{"formula": "monoclinic Ra3Pb(SO4)4", "sg": "Pm", "xc": "r2SCAN", "energy above the hull (EAH) [meV atom⁻¹]": 7, "E_coh per atom [eV per atom]": 4.89, "theoretical density [g/cm³]": 5.89, "ΔEf with SOC [eV per atom]": -2.183}
{"formula": "orthorhombic MgScCrS4 (magnesium scandium chromium sulfide)", "sg": "Imma", "xc": "r2SCAN", "energy above the hull (EAH) [meV atom⁻¹]": 27, "E_coh per atom [eV per atom]": 4.63, "theoretical density [g/cm³]": 2.93}
{"formula": "rhombohedral ordered LiTa0.125Nb0.875O3", "sg": "R3", "xc": "r2SCAN", "energy above the hull (EAH) [meV atom⁻¹]": 0.0, "E_coh per atom [eV per atom]": 6.16, "theoretical density [g/cm³]": 4.99, "ΔEf with SOC [eV per atom]": -2.815, "atomization energy per atom with SOC [eV per atom]": 6.13}
{"formula": "monoclinic C14H10N2O5Zn", "sg": "P2/c", "xc": "r2SCAN+rVV10", "energy above the hull (EAH) [meV atom⁻¹]": 231, "E_coh per atom [eV per atom]": 5.23, "theoretical density [g/cm³]": 1.85}
{"formula": "monoclinic C14H14BrNO2", "sg": "Cc", "xc": "r2SCAN+rVV10", "energy above the hull (EAH) [meV atom⁻¹]": 218, "E_coh per atom [eV per atom]": 4.92, "theoretical density [g/cm³]": 1.62}
{"formula": "monoclinic Rb3Sm2HoTe6 (rubidium samarium holmium telluride)", "sg": "C2/m", "xc": "r2SCAN+rVV10", "remark": "4f levels left out", "energy above the hull (EAH) [meV atom⁻¹]": 1, "theoretical density [g/cm³]": 5.51}
{"formula": "tetragonal Cs2CuNiCl6 (cesium copper nickel chloride)", "sg": "I4/mmm", "xc": "r2SCAN+U+rVV10", "energy above the hull (EAH) [meV atom⁻¹]": 48, "theoretical density [g/cm³]": 4.04}
{"formula": "NaAgHfTe3", "sg": "P21/m", "xc": "r2SCAN+rVV10", "energy above the hull (EAH) [meV atom⁻¹]": 0.0, "E_coh per atom [eV per atom]": 3.90, "theoretical density [g/cm³]": 6.90, "ΔEf with SOC [eV per atom]": -0.810}
{"formula": "orthorhombic CsBeAuS2 (cesium beryllium gold sulfide)", "sg": "Cmme", "xc": "r2SCAN+rVV10", "energy above the hull (EAH) [meV atom⁻¹]": 10, "E_coh per atom [eV per atom]": 3.94, "theoretical density [g/cm³]": 5.66, "ΔEf with SOC [eV per atom]": -1.013}
{"formula": "Cd3NpO6", "sg": "R-3", "xc": "r2SCAN", "energy above the hull (EAH) [meV atom⁻¹]": 0.0, "E_coh per atom [eV per atom]": 4.45, "theoretical density [g/cm³]": 7.75, "ΔEf with SOC [eV per atom]": -2.016}
{"formula": "monoclinic CsTlZnBr4 (cesium thallium zinc bromide)", "sg": "P2_1/m", "xc": "r2SCAN+rVV10", "energy above the hull (EAH) [meV atom⁻¹]": 0.0, "E_coh per atom [eV per atom]": 2.88, "theoretical density [g/cm³]": 5.07, "ΔEf with SOC [eV per atom]": -1.319}
{"formula": "tetragonal CsLi2SbS4", "sg": "I-42m", "xc": "r2SCAN+rVV10", "energy above the hull (EAH) [meV atom⁻¹]": 50, "E_coh per atom [eV per atom]": 3.38, "theoretical density [g/cm³]": 3.13, "ΔEf with SOC [eV per atom]": -0.989}